[r2SCAN] ScZrCo2Si2 (Pmn21): cell volume V = 176.8 Å³, number of formula units Z = 2
[r²SCAN+U] IrNiO₆Sr (P3̄1c): cell volume V = 235.4 Å³, number of formula units Z = 2
[r2SCAN] MoSi2-type FeAl2 (I4/mmm): cell volume V = 75.60 Å³, number of formula units Z = 2
[r2SCAN] BaCaGa₂ (P4/mmm): cell volume V = 115.4 Å³, number of formula units Z = 1
[MACE-MPA-0 (machine-learned potential)] Nb4CoIr3 (Pm): cell volume V (Z = 1) = 126.8 Å³
[LDA] Br₅CsIRbSn (Imm2): cell volume V (Z = 2) = 601.4 Å³, volume per atom = 33.41 Å³
[MEAM (force field)] Cu₃Ni₂ (Immm): cell volume V (10 atoms) = 114.3 Å³
[PET-OMAD-S (machine-learned potential)] Al₂Pt₃Zn₃ (R3m): cell volume V (hexagonal axes) = 377.8 Å³, number of atoms in the cell = 24
[r²SCAN+U] Br₆CsNp (P3̄1c): cell volume V = 671.4 Å³, number of atoms in the cell = 16
[HSE06] iridium(III) sulfide (Ir₂S₃) (Pbcn): cell volume V (20 atoms) = 311.2 Å³
[EAM (force field)] PtAu5Ag4 (P4/mmm): cell volume V = 166.1 Å³, number of formula units Z = 1
[PET-MAD-S 1.6 (machine-learned potential)] Al₂In₃P₅ (R3m): cell volume V (hexagonal axes) = 706.8 Å³, number of formula units Z = 3
[SevenNet-0 (machine-learned potential)] Co₃Ta (P6₃/mmc): cell volume V = 95.87 Å³, number of formula units Z = 2
[BEEF-vdW] Ag₂GeS₂Te₂Zn (Fmm2): cell volume V (32 atoms) = 874.4 Å³
[PBEsol] Mn3WO6 (R-3) (remark: not the ground state): cell volume V (hexagonal axes) = 694.4 Å³, number of atoms in the cell = 60, volume per atom = 11.57 Å³
[LDA] Al₄Ta (I4/m): cell volume V (10 atoms) = 156.8 Å³